La3FeO6 in Cmc21 was studied in r2SCAN+U, with HSE06's ε∞, where its largest squared coupling factor of the longitudinal thickness mode equals 0.0 %, its maximum piezoelectric voltage constant g_33 equals 11.0 mV m/N, its (e31,f²/ε)_max equals 0.7 GPa and its highest piezoelectric coupling k² for thickness-shear vibration equals 0.5 %.